Calculated properties

Compound  Space group  Functional  Conventional cell volume [Å³]  Number of formula units Z
Co$_2$TiZr  Fm$\bar{3}$m, cubic  EAM (force field)  239.9  4